Simulation summary

r²SCAN with HSE06 band edges gives O vacancy in BaAu2O4 (space group I41/a) a trap level E_t − E_v (0/-) of 2.24 eV, a trap depth E_c − E_t (0/-) of 0.86 eV, a trap level E_t − E_v (-/2-) of 2.85 eV and a trap depth E_c − E_t (-/2-) of 0.25 eV.

r²SCAN with HSE06 band edges gives a vacancy on the Ba sublattice in BaSr2O3 (space group Immm, No. 71) a trap level E_t − E_v (-/2-) of 0.95 eV and a trap depth E_c − E_t (-/2-) of 2.97 eV.

hybrid DFT (HSE06) predicts that Co on Mo's site in Y2Mo3O12 (space group Pba2) (site 4c at 0.2 0.51 0.09) (remark: further charges may be stable) has a trap level E_t − E_v (+/0) of 0.90 eV, a trap depth E_c − E_t (+/0) of 4.13 eV, a trap level E_t − E_v (0/-) of 1.71 eV, a trap depth E_c − E_t (0/-) of 3.32 eV, a trap level E_t − E_v (-/2-) of 2.59 eV and a trap depth E_c − E_t (-/2-) of 2.45 eV.

DD-RSH-CAM gives Cl on O's site in Rh2O3 (space group Pbcn) (site 8d at 0.15 0.11 0.39) a trap level E_t − E_v (+/0) of 2.13 eV and a trap depth E_c − E_t (+/0) of 0.42 eV.

hybrid DFT (HSE06) predicts that O replacing P in NaP (sodium monophosphide) (space group P212121, No. 19) (Wyckoff position 4a (0.15, 0.18, 0.12)) has a trap level E_t − E_v (+/0) of 0.32 eV, a trap depth E_c − E_t (+/0) of 1.23 eV, a trap level E_t − E_v (0/-) of 0.74 eV and a trap depth E_c − E_t (0/-) of 0.81 eV.

hybrid DFT (HSE06) predicts that a Te-on-Se antisite defect in In2Te2Se (space group Cc, No. 9) has a trap level E_t − E_v (+/0) of 0.05 eV and a trap depth E_c − E_t (+/0) of 1.64 eV.

hybrid DFT (HSE06) gives H in an interstitial position in MgGa2SiN4 (space group I-42m, No. 121) a trap level E_t − E_v (+/-) of 3.21 eV and a trap depth E_c − E_t (+/-) of 0.98 eV.

hybrid DFT (HSE06) gives Fe replacing Cu in Cu2WO4 (space group P-1, No. 2) (site multiplicity 2, Wyckoff letter i, coordinates 0.22, 0.7, 0.4) a trap level E_t − E_v (+/0) of 1.54 eV and a trap depth E_c − E_t (+/0) of 0.80 eV.

DD-RSH-CAM gives H in an interstitial position in BaAgSb (space group P63/mmc, No. 194) a trap level E_t − E_v (0/-) of 0.00 eV and a trap depth E_c − E_t (0/-) of 0.43 eV.

hybrid DFT (HSE06) gives a Be self-interstitial in K2Na4Be2O5 (space group P42/mnm, No. 136) (remark: further charges may be stable) a trap level E_t − E_v (2+/+) of 2.89 eV, a trap depth E_c − E_t (2+/+) of 1.25 eV, a trap level E_t − E_v (+/0) of 3.88 eV and a trap depth E_c − E_t (+/0) of 0.27 eV.

r²SCAN with HSE06 band edges predicts that Cl replacing O in tetragonal lanthanum oxyfluoride (space group P4/nmm, No. 129) has a trap level E_t − E_v (+/0) of 5.26 eV, a trap depth E_c − E_t (+/0) of 1.10 eV, a trap level E_t − E_v (0/-) of 5.53 eV and a trap depth E_c − E_t (0/-) of 0.84 eV.

hybrid DFT (HSE06) gives a Ta-on-Li antisite defect in Li5TaO5 (space group C2/m, No. 12) (site multiplicity 4, Wyckoff letter i, coordinates 0.29, 0, 0.15) (remark: further charges may be stable) a trap level E_t − E_v (0/-) of 4.87 eV and a trap depth E_c − E_t (0/-) of 0.49 eV.

DD-RSH-CAM gives Al on Mg's site in Mg2CdO3 (space group P-3m1) (remark: further charges may be stable) a trap level E_t − E_v (+/0) of 4.97 eV and a trap depth E_c − E_t (+/0) of 0.03 eV.

DFT (r2SCAN) gives Lu replacing Y in amorphous yttrium-oxygen (40 at.% Y and 60 at.% O) (site-averaged) (remark: the same calculation in HSE06 failed its lab check; a learned potential made the glass) a trap level E_t − E_v (+/0) of 0.15 eV and a trap level E_t − E_v (0/-) of 3.94 eV.

DD-RSH-CAM predicts that interstitial Ga in SrGa2O4 (space group P21/c) has a trap level E_t − E_v (3+/+) of 4.54 eV and a trap depth E_c − E_t (3+/+) of 2.39 eV.

PBE0 gives the complex formed by Sc replacing Hf and Mg replacing Hf in ordered Hf0.5Zr0.5O2 (space group Pc, No. 7) (chemically ordered alloy) (remark: the host may rearrange around Mg_Hf–Sc_Hf(+1); the host may rearrange around Mg_Hf–Sc_Hf(0)) a trap level E_t − E_v (+/0) of 1.14 eV.

DFT (r2SCAN) predicts that La on Ca's site next to a vacancy of Ca in CaF2 (space group Fm-3m) (remark: at or just beyond a band edge in HSE06) has a trap level E_t − E_v (-/2-) of 8.25 eV.

r²SCAN with HSE06 band edges predicts that F replacing O in BaSbO(BO3) (space group Pnma, No. 62) (Wyck. 4c, x/a = 0.41, y/b = 0.25, z/c = 0.58) has a trap level E_t − E_v (+/-) of 3.14 eV and a trap depth E_c − E_t (+/-) of 1.70 eV.

r²SCAN+rVV10 with HSE06 band edges predicts that Ge replacing As in K3AlAs2 (space group P-1, No. 2) (site multiplicity 2, Wyckoff letter i, coordinates 0.3, 0.66, 0.81) (remark: further charges may be stable) has a trap level E_t − E_v (0/-) of 0.75 eV and a trap depth E_c − E_t (0/-) of 0.41 eV.

r²SCAN with HSE06 band edges gives a Se self-interstitial in ZnGa2Se4 (zinc gallium selenide) (space group P-42m, No. 111) (remark: further charges may be stable) a trap level E_t − E_v (2+/0) of 0.57 eV and a trap depth E_c − E_t (2+/0) of 1.60 eV.

PBE0 predicts that the complex formed by Ta replacing Hf and Ca replacing Hf in m-hafnium oxide has a trap level E_t − E_v (-/2-) of 5.41 eV and a trap level E_t − E_v (2-/3-) of 6.04 eV.

r²SCAN with HSE06 band edges gives interstitial H in Tm2Ti2O7 (space group Fd-3m) (remark: further charges may be stable; 4f levels left out) a trap level E_t − E_v (+/-) of 3.29 eV and a trap depth E_c − E_t (+/-) of 1.12 eV.

DD-RSH-CAM gives a Zr self-interstitial in ordered Hf0.25Zr0.75O2 (space group P1, No. 1) (remark: further charges may be stable) a trap level E_t − E_v (4+/2+) of 4.27 eV, a trap depth E_c − E_t (4+/2+) of 2.28 eV, a trap level E_t − E_v (2+/+) of 4.53 eV, a trap depth E_c − E_t (2+/+) of 2.02 eV, a trap level E_t − E_v (+/0) of 4.80 eV and a trap depth E_c − E_t (+/0) of 1.74 eV.

r²SCAN+rVV10 with HSE06 band edges gives H in an interstitial position in ordered AgIn0.5Ga0.5Te2 (space group I-4, No. 82) a trap level E_t − E_v (+/-) of 0.65 eV and a trap depth E_c − E_t (+/-) of 0.49 eV.